Simulation summary

CsRbSc<sub>6</sub>Hf<sub>4</sub>N<sub>12</sub> (P2/m); DFT-PBEsol; unit cell volume (24 atoms): 307.0 Å³